Calculated properties

DFT (r2SCAN) run on nickel germanide [C2/m] finished: plasma frequency = 4.71 eV, rms Fermi velocity = 5.70 ×10⁵ m/s, resistivity times mean free path = 13.7 ×10⁻¹⁶ Ω m², lowest plasma frequency = 3.33 eV, highest plasma frequency = 6.33 eV, resistivity times mean free path along best axis = 8.44 ×10⁻¹⁶ Ω m²
DFT (r2SCAN) run on Ti₂PdSb [P4/mmm] finished: plasma frequency = 1.33 eV, rms Fermi velocity = 2.00 ×10⁵ m/s, resistivity times mean free path = 65.2 ×10⁻¹⁶ Ω m², lowest plasma frequency = 0.98 eV, highest plasma frequency = 1.48 eV, resistivity times mean free path along best axis = 54.0 ×10⁻¹⁶ Ω m²
DFT (r2SCAN) run on FeB2 [P63/mmc] finished: plasma frequency = 2.51 eV, rms Fermi velocity = 2.62 ×10⁵ m/s, resistivity times mean free path = 22.1 ×10⁻¹⁶ Ω m², lowest plasma frequency = 1.98 eV, highest plasma frequency = 3.32 eV, resistivity times mean free path along best axis = 13.8 ×10⁻¹⁶ Ω m²
DFT (r2SCAN) run on LaMgAgSn₂ [I4̄m2] finished: plasma frequency = 3.55 eV, rms Fermi velocity = 4.18 ×10⁵ m/s, resistivity times mean free path = 18.5 ×10⁻¹⁶ Ω m², lowest plasma frequency = 3.04 eV, highest plasma frequency = 4.40 eV, resistivity times mean free path along best axis = 11.4 ×10⁻¹⁶ Ω m²
DFT (r2SCAN) run on Cu₅NiS₄ [Pmmn] finished: plasma frequency = 2.27 eV, rms Fermi velocity = 2.76 ×10⁵ m/s, resistivity times mean free path = 28.5 ×10⁻¹⁶ Ω m², lowest plasma frequency = 1.87 eV, highest plasma frequency = 2.48 eV, resistivity times mean free path along best axis = 24.0 ×10⁻¹⁶ Ω m²
r2SCAN+rVV10 run on In3Te [Imma] finished: plasma frequency = 4.78 eV, rms Fermi velocity = 8.05 ×10⁵ m/s, resistivity times mean free path = 18.4 ×10⁻¹⁶ Ω m², lowest plasma frequency = 4.25 eV, highest plasma frequency = 5.29 eV, resistivity times mean free path along best axis = 15.0 ×10⁻¹⁶ Ω m²
DFT (r2SCAN) run on Cr₂Sb₃ [C2/m] finished: plasma frequency = 2.08 eV, rms Fermi velocity = 3.31 ×10⁵ m/s, resistivity times mean free path = 40.4 ×10⁻¹⁶ Ω m², lowest plasma frequency = 0.97 eV, highest plasma frequency = 3.09 eV, resistivity times mean free path along best axis = 18.6 ×10⁻¹⁶ Ω m²
DFT (r2SCAN) run on NbCo₆Al₅ [Cmmm] finished: plasma frequency = 3.72 eV, rms Fermi velocity = 4.31 ×10⁵ m/s, resistivity times mean free path = 16.9 ×10⁻¹⁶ Ω m², lowest plasma frequency = 1.53 eV, highest plasma frequency = 4.55 eV, resistivity times mean free path along best axis = 11.8 ×10⁻¹⁶ Ω m²